DFT results

## Mg2(BO3)F (space group Pnma), holes
HSE06 with spin–orbit coupling results
remark: The holes are so heavy that they may hop rather than move in bands, which the calculation assumes
maximum power factor divided by relaxation time at 300 K: 16 ×10¹⁰ W/(m K² s)
maximum power factor divided by relaxation time at 600 K: 15 ×10¹⁰ W/(m K² s)
maximum power factor divided by relaxation time at 900 K: 14 ×10¹⁰ W/(m K² s)

## CaHfGeO5 (space group C2/c), hole transport
r2SCAN with spin–orbit coupling results
maximum power factor divided by relaxation time at 300 K: 28 ×10¹⁰ W/(m K² s)
maximum power factor divided by relaxation time at 600 K: 38 ×10¹⁰ W/(m K² s)
maximum power factor divided by relaxation time at 900 K: 41 ×10¹⁰ W/(m K² s)

## B4C (space group Cm), electrons
r2SCAN with spin–orbit coupling results
maximum power factor divided by relaxation time at 300 K: 22 ×10¹⁰ W/(m K² s)
maximum power factor divided by relaxation time at 600 K: 62 ×10¹⁰ W/(m K² s)
maximum power factor divided by relaxation time at 900 K: 99 ×10¹⁰ W/(m K² s)

## ZnSO4·H2O (space group C2/c), holes
r2SCAN with spin–orbit coupling results
maximum power factor divided by relaxation time at 300 K: 8.8 ×10¹⁰ W/(m K² s)
maximum power factor divided by relaxation time at 600 K: 17 ×10¹⁰ W/(m K² s)
maximum power factor divided by relaxation time at 900 K: 20 ×10¹⁰ W/(m K² s)

## BiOSe (space group I4/mmm), hole transport
HSE06 with spin–orbit coupling results
maximum power factor divided by relaxation time at 300 K: 52 ×10¹⁰ W/(m K² s)
maximum power factor divided by relaxation time at 600 K: 89 ×10¹⁰ W/(m K² s)
maximum power factor divided by relaxation time at 900 K: 110 ×10¹⁰ W/(m K² s)

## langasite-type Ba3Ga3TaSi2O14, conduction electrons
r2SCAN with spin–orbit coupling results
maximum PF/τ at 300 K with a Seebeck coefficient of at least 100 μV/K in magnitude: 3.8 ×10¹⁰ W/(m K² s)

## MgCdSe2 (space group Cm), conduction electrons
r2SCAN with spin–orbit coupling results
maximum power factor divided by relaxation time at 300 K: 1.7 ×10¹⁰ W/(m K² s)
maximum power factor divided by relaxation time at 600 K: 4.6 ×10¹⁰ W/(m K² s)
maximum power factor divided by relaxation time at 900 K: 8.2 ×10¹⁰ W/(m K² s)

## Mg3Nb6O11 (space group P-3m1), electrons
HSE06 with spin–orbit coupling results
maximum power factor divided by relaxation time at 300 K: 13 ×10¹⁰ W/(m K² s)
maximum power factor divided by relaxation time at 600 K: 23 ×10¹⁰ W/(m K² s)
maximum power factor divided by relaxation time at 900 K: 28 ×10¹⁰ W/(m K² s)